DFT-r2SCAN run on MgSc2Hf3N6 (C2/m, No. 12) finished: unit cell volume (Z = 2) = 272.9 Å³
HISS+SOC run on SrPtCu4 (P-6m2, No. 187) finished: unit cell volume = 100.5 Å³, number of formula units Z = 1